Simulation summary

ErNiGe (Pnma, orthorhombic) was studied in r2SCAN meta-GGA, where its unit cell volume (Z = 4) equals 204.8 Å³ and its volume per atom equals 17.07 Å³.